Calculations on Zr3WSe6 (space group R-3) with PET-OMat-S (machine-learned potential) yield a conventional cell volume (hexagonal axes, 30 atoms) of 670.0 Å³.